Calculated properties

With r2SCAN+rVV10, we obtain for CsInSBr2 (space group Cmce, orthorhombic) a unit-cell volume of 1380 Å³, a number of atoms in the cell of 40 and a volume per atom of 34.49 Å³.
With DFT (PBEsol), we obtain for MgGeNP (space group P3m1, trigonal) a unit cell volume of 66.90 Å³ and a number of atoms in the cell of 4.
With SevenNet-l3i5 (machine-learned potential), we obtain for TiCu2 (space group Cmcm, orthorhombic) a volume of the conventional unit cell (12 atoms) of 159.9 Å³.
Calculations on PrNi5 (space group P6/mmm, hexagonal) with revPBE yield a cell volume of 87.54 Å³ and a number of atoms in the cell of 6.